Calculated properties

Calculations on monoclinic ScPdLaSe3 [P21/m, No. 11] with r²SCAN + SOC (remark: The undoped crystal's own electrons and holes change the coefficient by 10 μV/K or more up to 10²⁰ per cm³ at 300 K, up to 10²⁰ at 600 K and up to 10²⁰ at 900 K, and the second set's often at heavier doping and lower temperature too. Those values, of which some even have their sign reversed, hang on the overlap, and on giving electrons and holes the same relaxation time. r2SCAN can close a real gap. HSE06 gives these bands a gap of 0.21 eV) yield an undoped electrical conductivity over relaxation time along the third principal axis at 300 K of 0.69 ×10¹⁸ per Ω m s, an undoped electrical conductivity over relaxation time along the third principal axis at 600 K of 0.99 ×10¹⁸ per Ω m s and an undoped electrical conductivity over relaxation time along the third principal axis at 900 K of 1.3 ×10¹⁸ per Ω m s.
Calculations on cubic SnCu2Y [Fm-3m, No. 225] with HSE yield a calculated Eg of 0.00 eV.
Calculations on P as a dilute alloying solute in monoclinic V3Se4 [C2/m, No. 12] with r²SCAN (remark: it replaces Se; with a chemical potential of -0.98 eV for the replaced atom) yield a solution enthalpy referenced to the pure solute element of 0.17 eV.
Calculations on tetragonal gallium monoselenide (GaSe) [I4/mmm, No. 139] with HSE (remark: doubtful: it includes the strain energy of another functional's geometry) yield a formation enthalpy of -0.43 eV per atom. When GaSe (phase not stated) is measured, the formation enthalpy is -145 kJ/mol (single crystal, 298.15 K, combustion and synthesis calorimetry).
With r²SCAN+rVV10, we obtain for orthorhombic HgCuSCl [Pbam, No. 55] an average Bader volume of Cu of 14.3 Å3, an average Bader volume of Hg of 23.6 Å3, an average Bader volume of S of 22.6 Å3 and an average Bader volume of Cl of 27.1 Å3.
With HISS, we obtain for tetragonal CrTi4N4 [I4/m, No. 87] (+3.6% (001) biaxial strain) a calculated Eg of 0.00 eV.
Calculations on tetragonal SnLa2Se [I41/amd, No. 141] (temperature: 300, grain: 1) with Boltzmann equation in the hybrid HSE06 yield a mean relative phonon linewidth at 300 K (BTE, HSE06) of 0.70 % and an off-diagonal share of the lattice thermal conductivity at 300 K in an HSE06 BTE calculation of 2.25 %.
Calculations on holes in Cu2HgSiTe2Se2 [C2] with HSE06 + SOC yield a (PF/τ)_max (300 K, abs(S) ≥ 100 μV/K) of 3.1 ×10¹⁰ W/(m K² s) and a (PF/τ)_max (600 K, abs(S) ≥ 100 μV/K) of 24 ×10¹⁰ W/(m K² s).
Calculations on a neutral Se interstitial in HfTaSe [P4/nmm] (24-atom cell) with r²SCAN+D3(BJ) yield a max. displacement of host atoms of 0.516 Å.
With r²SCAN + SOC, we obtain for electron transport in orthorhombic Cd2MgSe3 [Imm2, No. 44] a peak thermoelectric power factor per relaxation time at 300 K of 1.6 ×10¹⁰ W/(m K² s), a peak thermoelectric power factor per relaxation time at 600 K of 4.2 ×10¹⁰ W/(m K² s) and a peak thermoelectric power factor per relaxation time at 900 K of 7.6 ×10¹⁰ W/(m K² s).
With r²SCAN, we obtain for tetragonal Ga2IrNiCa [I-4m2, No. 119] a per-atom electron population of the occupied Ga(4p) states of 2.5 and a gallium 4p band centre (filled states only, Fermi level at zero) of -3.01 eV.
With HSE, we obtain for Heusler AlCo2Zr a calculated Eg of 0.00 eV.
With r²SCAN + SOC, we obtain for monoclinic SnScCuSe3 [P21/m, No. 11] a VB split-off energy of 0.13 eV, a spin-orbit-induced spin splitting in the valence band of 0.00 meV, a valence-band linear Rashba/Dresselhaus spin-splitting coefficient of 0.00 eV Å, an energy separation of the spin-split conduction bands of 0.00 meV and a linear spin-splitting coefficient of the conduction band of 0.00 eV Å.
Calculations on rhombohedral Ag3CaTe3 [R-3, No. 148] with r²SCAN+rVV10 yield an EFG Vzz (Ag) of 2.32 ×10²¹ V/m², an EFG asymmetry parameter η at the Ag site of 0.71, an EFG Vzz (Ca) of 0.42 ×10²¹ V/m², an EFG asymmetry parameter η at the Ca site of 0.00, a modulus of the calcium nuclear quadrupole coupling e²Qq/h of 0.413 MHz and a highest zero-field quadrupole resonance frequency of the Ca nuclei of 0.089 MHz.
With r²SCAN, we obtain for CaCu2Ge2 [I4/mmm] a root-mean-square displacement of Ca along one axis at 0 K of 0.051 Å, a root-mean-square displacement of Cu along one axis at 0 K of 0.048 Å and a root-mean-square displacement of Ge along one axis at 0 K of 0.042 Å.
With r²SCAN + SOC, we obtain for valence-band holes in monoclinic In2CdCu2Se5 [Cm, No. 8] (remark: The undoped crystal's own electrons and holes change the coefficient by 10 μV/K or more up to 10¹⁹ per cm³ at 300 K, up to 10²⁰ at 600 K and up to 10²⁰ at 900 K, and the second set's often at heavier doping and lower temperature too. Those values, of which some even have their sign reversed, hang on the gap, and on giving electrons and holes the same relaxation time. r2SCAN can close a real gap. HSE06 gives these bands a gap of 0.58 eV) a 600 K Seebeck coefficient when doped to 1e+18 carriers per cubic centimeter of -42 uV/K, a 600 K Seebeck coefficient when doped to 1e+19 carriers per cubic centimeter of 9 uV/K, a 600 K Seebeck coefficient when doped to 1e+20 carriers per cubic centimeter of 152 uV/K and a 600 K Seebeck coefficient when doped to 1e+21 carriers per cubic centimeter of 81 uV/K.